| Formula | Symmetry | Case | Method | 3D percolation barrier for hops only between the migrating ion's own lattice sites [eV] |
|---|---|---|---|---|
| ordered Mg0.5Cd0.5Te | R3m | magnesium vacancy diffusion, ion charge: 2, path: the easiest that leads in all three directions | r2SCAN+rVV10 on a learned potential's paths | 2.05 |